Calculated properties

Task: estimate the r²SCAN+rVV10 result for Ba2YUS6 in P21/c.
Answer: mean atoms-in-molecules (AIM) charge on Ba 1.53 e, mean atoms-in-molecules (AIM) charge on Y 2.02 e, mean atoms-in-molecules (AIM) charge on U 2.19 e and mean atoms-in-molecules (AIM) charge on S -1.21 e

Task: estimate the r²SCAN+U result for SrAg2CrF8 in P2/m.
Answer: mean atoms-in-molecules (AIM) charge on Ag 1.04 e, mean atoms-in-molecules (AIM) charge on Sr 1.74 e, mean atoms-in-molecules (AIM) charge on Cr 2.09 e and mean atoms-in-molecules (AIM) charge on F -0.74 e